According to r2SCAN+rVV10, C₁₈H₁₄ClNO₂ [P2₁] has a V_zz at the N nucleus of -8.01 ×10²¹ V/m², a η of the EFG at N of 0.20, a N quadrupolar coupling constant C_Q (absolute value) of 3.96 MHz, a highest-frequency N NQR line of 3.17 MHz, a V_zz at the Cl nucleus of 34.0 ×10²¹ V/m² and a η of the EFG at Cl of 0.12.
According to DFT (r2SCAN), Ag₂ZrSe₂O₆F₂ [Cmce] has a V_zz at the Zr nucleus of -1.97 ×10²¹ V/m², a η of the EFG at Zr of 0.13, a Zr quadrupolar coupling constant C_Q (absolute value) of 8.38 MHz and a highest-frequency Zr NQR line of 2.51 MHz.
At the r2SCAN+U level, Be₂CuF₆ [C2/c] shows a V_zz at the Cu nucleus of -25.2 ×10²¹ V/m², a η of the EFG at Cu of 0.03, a Cu quadrupolar coupling constant C_Q (absolute value) of 134 MHz, a highest-frequency Cu NQR line of 67.1 MHz, a V_zz at the Be nucleus of 0.16 ×10²¹ V/m² and a η of the EFG at Be of 0.26.
According to DFT (r2SCAN), Ga₅Rh₆Ge [Cmmm] has a V_zz at the Ge nucleus of -2.62 ×10²¹ V/m², a η of the EFG at Ge of 0.25, a Ge quadrupolar coupling constant C_Q (absolute value) of 12.4 MHz and a highest-frequency Ge NQR line of 2.06 MHz.
According to DFT (r2SCAN), LiCaAs [Pnma] has a V_zz at the Li nucleus of 0.031 ×10²¹ V/m², a η of the EFG at Li of 1, a Li quadrupolar coupling constant C_Q (absolute value) of 0.030 MHz, a highest-frequency Li NQR line of 0.017 MHz, a V_zz at the Ca nucleus of 1.52 ×10²¹ V/m² and a η of the EFG at Ca of 0.17.
According to DFT (r2SCAN), RhZrHf [P4/mmm] has a V_zz at the Hf nucleus of 8.28 ×10²¹ V/m², a η of the EFG at Hf of 0.00, a Hf quadrupolar coupling constant C_Q (absolute value) of 674 MHz, a highest-frequency Hf NQR line of 145 MHz, a V_zz at the Zr nucleus of 2.83 ×10²¹ V/m² and a η of the EFG at Zr of 0.00.
At the DFT (r2SCAN) level, Y2RhGa [P21/m] shows a V_zz at the Rh nucleus of 9.31 ×10²¹ V/m², a η of the EFG at Rh of 0.61, a V_zz at the Ga nucleus of 6.62 ×10²¹ V/m², a η of the EFG at Ga of 0.15, a Ga quadrupolar coupling constant C_Q (absolute value) of 27.4 MHz and a highest-frequency Ga NQR line of 13.7 MHz.
At the DFT (r2SCAN) level, ScMoB3 [Cmcm] shows a V_zz at the Sc nucleus of 0.99 ×10²¹ V/m², a η of the EFG at Sc of 0.31, a Sc quadrupolar coupling constant C_Q (absolute value) of 5.25 MHz, a highest-frequency Sc NQR line of 1.11 MHz, a V_zz at the Mo nucleus of 8.64 ×10²¹ V/m² and a η of the EFG at Mo of 0.72.
At the DFT (r2SCAN) level, K₂SiTe₃O₁₂ [R3̄m] shows a V_zz at the K nucleus of 0.35 ×10²¹ V/m², a η of the EFG at K of 0.00, a K quadrupolar coupling constant C_Q (absolute value) of 0.511 MHz, a highest-frequency K NQR line of 0.255 MHz, a V_zz at the Si nucleus of -0.24 ×10²¹ V/m² and a η of the EFG at Si of 0.00.
At the DFT (r2SCAN) level, AlGaIrCa [C2/m] shows a V_zz at the Ca nucleus of -3.93 ×10²¹ V/m², a η of the EFG at Ca of 0.69, a Ca quadrupolar coupling constant C_Q (absolute value) of 3.88 MHz, a highest-frequency Ca NQR line of 0.789 MHz, a V_zz at the Ga nucleus of 9.12 ×10²¹ V/m² and a η of the EFG at Ga of 0.03.
According to r2SCAN+rVV10, ZnInSb2 [I-42d] has a V_zz at the Zn nucleus of -0.76 ×10²¹ V/m², a η of the EFG at Zn of 0.00, a Zn quadrupolar coupling constant C_Q (absolute value) of 2.23 MHz, a highest-frequency Zn NQR line of 0.670 MHz, a V_zz at the In nucleus of 0.23 ×10²¹ V/m² and a η of the EFG at In of 0.00.
According to DFT (r2SCAN), Mo₂InKO₈ [Pnma] has a V_zz at the K nucleus of -1.00 ×10²¹ V/m², a η of the EFG at K of 0.59, a K quadrupolar coupling constant C_Q (absolute value) of 1.46 MHz, a highest-frequency K NQR line of 0.773 MHz, a V_zz at the In nucleus of -2.23 ×10²¹ V/m² and a η of the EFG at In of 0.33.
At the DFT (r2SCAN) level, CoTe [P6₃/mmc] shows a V_zz at the Co nucleus of 2.44 ×10²¹ V/m², a η of the EFG at Co of 0.46, a Co quadrupolar coupling constant C_Q (absolute value) of 24.8 MHz, a highest-frequency Co NQR line of 5.20 MHz, a V_zz at the Te nucleus of -12.6 ×10²¹ V/m² and a η of the EFG at Te of 0.90.
At the DFT (r2SCAN) level, SrGaGe2 [P-3m1] shows a V_zz at the Sr nucleus of 1.20 ×10²¹ V/m², a η of the EFG at Sr of 0.00, a Sr quadrupolar coupling constant C_Q (absolute value) of 8.88 MHz, a highest-frequency Sr NQR line of 1.48 MHz, a V_zz at the Ga nucleus of 3.33 ×10²¹ V/m² and a η of the EFG at Ga of 0.00.
At the DFT (r2SCAN) level, Zn₂Tl₂KF₇ [I4/mmm] shows a V_zz at the K nucleus of 0.054 ×10²¹ V/m², a η of the EFG at K of 0.00, a K quadrupolar coupling constant C_Q (absolute value) of 0.079 MHz, a highest-frequency K NQR line of 0.040 MHz, a V_zz at the Tl nucleus of 1.53 ×10²¹ V/m² and a η of the EFG at Tl of 0.00.
According to DFT (r2SCAN), Rh₃FeLa₂As₄ [P4̄m2] has a V_zz at the La nucleus of 1.50 ×10²¹ V/m², a η of the EFG at La of 0.36, a La quadrupolar coupling constant C_Q (absolute value) of 7.46 MHz, a highest-frequency La NQR line of 1.58 MHz, a V_zz at the Fe nucleus of -2.62 ×10²¹ V/m² and a η of the EFG at Fe of 0.00.
According to DFT (r2SCAN), Zn₄CuFe₄ [I4/mmm] has a V_zz at the Zn nucleus of -2.08 ×10²¹ V/m², a η of the EFG at Zn of 0.24, a Zn quadrupolar coupling constant C_Q (absolute value) of 6.15 MHz and a highest-frequency Zn NQR line of 1.82 MHz.
At the DFT (r2SCAN) level, Sn₄PtPdLa₂ [Pm] shows a V_zz at the Pd nucleus of -1.86 ×10²¹ V/m², a η of the EFG at Pd of 0.18, a Pd quadrupolar coupling constant C_Q (absolute value) of 29.6 MHz and a highest-frequency Pd NQR line of 8.83 MHz.
At the DFT (r2SCAN) level, Ir₃ZnBa₄O₁₂ [R3̄m] shows a V_zz at the Zn nucleus of 0.53 ×10²¹ V/m², a η of the EFG at Zn of 0.00, a Zn quadrupolar coupling constant C_Q (absolute value) of 1.56 MHz and a highest-frequency Zn NQR line of 0.467 MHz.
At the DFT (r2SCAN) level, Zr3Rh2PdZn3 [P-62m] shows a V_zz at the Pd nucleus of 2.02 ×10²¹ V/m², a η of the EFG at Pd of 0.00, a Pd quadrupolar coupling constant C_Q (absolute value) of 32.2 MHz, a highest-frequency Pd NQR line of 9.66 MHz, a V_zz at the Zn nucleus of 1.59 ×10²¹ V/m² and a η of the EFG at Zn of 0.92.
At the r2SCAN+rVV10 level, SnC5ONH4SCl [P-1] shows a V_zz at the O nucleus of 25.8 ×10²¹ V/m², a η of the EFG at O of 0.03, an O quadrupolar coupling constant C_Q (absolute value) of 16.0 MHz, a highest-frequency O NQR line of 4.80 MHz, a V_zz at the S nucleus of 18.7 ×10²¹ V/m² and a η of the EFG at S of 0.17.
At the DFT (r2SCAN) level, FeZrP [P6̄2m] shows a V_zz at the Zr nucleus of 2.68 ×10²¹ V/m², a η of the EFG at Zr of 0.49, a Zr quadrupolar coupling constant C_Q (absolute value) of 11.4 MHz, a highest-frequency Zr NQR line of 3.28 MHz, a V_zz at the Fe nucleus of -1.26 ×10²¹ V/m² and a η of the EFG at Fe of 0.85.
According to r2SCAN+rVV10, Mg₃LaAs₃ [P6₃/mmc] has a V_zz at the La nucleus of 1.92 ×10²¹ V/m², a η of the EFG at La of 0.00, a La quadrupolar coupling constant C_Q (absolute value) of 9.54 MHz and a highest-frequency La NQR line of 2.05 MHz.
According to DFT (r2SCAN), Pt₈Ce₂P [Amm2] has a V_zz at the P nucleus of 3.56 ×10²¹ V/m² and a η of the EFG at P of 0.15.